DFT results

compound  space group  theory  result
C5Si3Ti2  R3m  PBEsol  unit cell volume (hexagonal axes) 339.0 Å³; number of atoms in the cell 30
O7V3  P2_1/m  r2SCAN+U  unit cell volume (Z = 2) 280.0 Å³
BaInPtSn2  Imm2  GAM  cell volume V (10 atoms) 290.4 Å³
NiRh3Se8  C2/m  r2SCAN+rVV10  unit cell volume (Z = 2) 457.4 Å³